With r²SCAN+rVV10, we obtain for Sr3PbF8 (space group I4/mmm) a magnetic moment of 0.00 μB/formula unit.
With DFT-r2SCAN, we obtain for CsAgCl2 (space group Cmcm) a total magnetic moment of 0.00 μB per formula unit.
Calculations on NiFe (space group R-3m) with DFT (LDA) yield a total spin moment of 3.02 μB per formula unit.
With optPBE-vdW, we obtain for UFe2Ge2 (space group I4/mmm) a magnetic moment of 1.04 μB per formula unit.